Simulation summary

HISS+SOC predicts that Ag2UO4 in I4/mmm, no. 139 has a lowest optical phonon at the zone centre (negative if imaginary) of 43.59 cm⁻¹.
r²SCAN+rVV10 gives tetragonal As2O5 a density of 4.49 g/cm³, an energy above competing phases of -154 meV/atom and a cohesive energy of 4.17 eV/atom. Experimentally, As2O5 (P212121) has a cohesive energy of 4.0329 eV per atom (0 K). Experimentally, As2O5 (amorphous) has a density of 4.32 g/cm³ (298 K).
r2SCAN predicts that Ba2CaZn in P4/mmm, no. 123 has a density of 3.61 g/cm³.
r²SCAN+rVV10 gives K2MoO4 in Fd-3m, no. 227 a magnetic moment of 0.00 μB per atom.
r2SCAN gives Y2Pd4GaSi3 in P-4m2, no. 115 a states at the Fermi level of 0.47 per eV per atom.
r²SCAN+rVV10 with HSE06 band edges gives the F_S defect in InGeS3 in P-31m, no. 162 (in the growth environment that most promotes this defect) a formation energy with Fermi level at valence band top (charge +1) of -0.01 eV, a formation energy with Fermi level at valence band top (charge 0) of 0.99 eV and a formation energy with Fermi level at valence band top (charge -1) of 2.00 eV.
PBEsol gives MgZrNi4 in F-43m a volume of 13.0 Å³ per atom.
r2SCAN predicts that Mg3Ag3Zn8 in Pm-3m, no. 221 (NSP calculation) has a calculated band gap of 0.00 eV.
r²SCAN+rVV10 gives the (10-10) surface of Pr2Co2I in P63/mmc (ending in half a plane of Pr over Co2I) (remark: 4f moments left out) a moment within spheres of topmost atoms (Co) of 1.42 μB.
optB88-vdW predicts that V2Nb2CN3 in Amm2, no. 38 (remark: doubtful: it includes the strain energy of another functional's geometry) has a formation energy of -1.04 eV per atom.
r2SCAN gives CaCuO2 in Cmcm, no. 63 (remark: doubtful: the k-points may have missed a band edge, or a crossing of bands) a density of states within about 0.4 eV of the Fermi level of 0.173 states/eV per atom.
r²SCAN+rVV10 predicts that orthorhombic AuSn4(110) with an α-MoGe2(001) overlayer has a work of separation of 2.48 J/m², a shortest distance across of 2.53 Å and a contact potential of -0.06 eV.
r²SCAN+rVV10 gives LiSiB in P63mc, no. 186 a formation energy of -0.12 eV per atom.
r²SCAN with spin–orbit coupling gives hole carriers in beta-GaO(OH) a Seebeck coefficient at 300 K (doping 1e+18 per cm³) of 729 μV/K, a Seebeck coefficient at 300 K (doping 1e+19 per cm³) of 531 μV/K, a Seebeck coefficient at 300 K (doping 1e+20 per cm³) of 334 μV/K and a Seebeck coefficient at 300 K (doping 1e+21 per cm³) of 144 μV/K.
HSE06 gives the In_Sn defect in SnSb4Se7 in P21/m, no. 11 (1 in every 4 substituted) a calculated widest gap near the Fermi level of 0.615 eV and a calculated gap between filled and empty levels of 0.000 eV.
r2SCAN predicts that V2CrAs4 in C2/m, no. 12 has a plasma frequency of 2.80 eV, a rms Fermi velocity of 3.51 ×10⁵ m/s, a resistivity times mean free path of 23.9 ×10⁻¹⁶ Ω m², a lowest plasma frequency of 2.56 eV, a highest plasma frequency of 3.05 eV and a resistivity times mean free path along best axis of 20.1 ×10⁻¹⁶ Ω m².